Computed values

According to r2SCAN+SOC, Co2NiPtN in P4/mmm has a MAE/V of -1.17 MJ/m³, a magneto-crystalline anisotropy energy E_MCA of -0.13 meV per magnetic atom and a spin contribution to the magnetization of 0.97 T.
According to r2SCAN, the V3Mn4Ga(211) surface in Im-3m has a surface energy σ of 2.2 J m⁻².
At the r2SCAN+rVV10 level, Mg(NH3)2Cl2 in C2/m shows a shortest N–H distance of 1.02 Å, a shortest Mg–N distance of 2.14 Å and a shortest H–Cl distance of 2.48 Å.
At the r2SCAN+rVV10 level, Ag(111) (Fm-3m) deposited on K2SO4(100) (Pnma) shows a minimum interfacial distance of 2.55 Å and a dipole potential step across the interface of 1.20 eV.